DFT results

Cu6 Hf1 Te8 W1 in #216 was studied in HSE06 hybrid DFT, where its calculated band gap with SOC equals 1.14 eV, its mass per unit volume equals 6.70 g/cm3 and its decomposition energy (negative if stable) equals -7 meV/atom. Within HSE06 hybrid DFT, Cs4FeSbCl12 in P4/mmm is found to have a calculated band gap with SOC of 1.77 eV. Nb2 Se1 Te2 in #12 was studied in r2SCAN meta-GGA, where its calculated band gap with SOC equals 0.00 eV. A random substitutional alloy of HgxZn1−xSe (x = 0.629) in #216 was studied in HSE06 hybrid DFT, where its calculated band gap with SOC equals 0.57 eV and its calculated Eg bowing factor equals 0.53 eV. Within r2SCAN meta-GGA, Pt1 Rh3 Sb4 Sr2 in #115 is found to have a calculated band gap with SOC of 0.00 eV. Within HSE06 hybrid DFT, Ag6 Nb1 Ta1 Te8 in #115 is found to have a calculated band gap with SOC of 1.57 eV. Within r2SCAN+rVV10, Ni2 Se2 Te1 V1 in #11 is found to have a calculated band gap with SOC of 0.00 eV. Pt4 Sn4 Sr3 in #217 was studied in r2SCAN meta-GGA, where its calculated band gap with SOC equals 0.00 eV. Hf3 Pd4 in #148 was studied in r2SCAN meta-GGA, where its calculated band gap with SOC equals 0.00 eV. Within HSE06 hybrid DFT, InBi in P63mc is found to have a calculated band gap with SOC of 0.00 eV. Within r2SCAN+rVV10, Ba1 Bi2 in #63 is found to have a calculated band gap with SOC of 0.00 eV. Ac3 O8 Rb4 Y1 in #166 was studied in r2SCAN meta-GGA, where its calculated band gap with SOC equals 3.10 eV. Within HSE06 hybrid DFT, a random alloy of BiLaO2Te in I4/mmm is found to have a calculated band gap with SOC of 1.28 eV. Hf1 Sb2 Sn4 Zr2 in #5 was studied in r2SCAN meta-GGA, where its calculated band gap with SOC equals 0.00 eV. Within r2SCAN meta-GGA, UCoH6 in R-3m is found to have a calculated band gap with SOC of 0.00 eV. Mo1 O1 Se9 Ta4 in #160 was studied in r2SCAN+rVV10, where its calculated band gap with SOC equals 0.00 eV.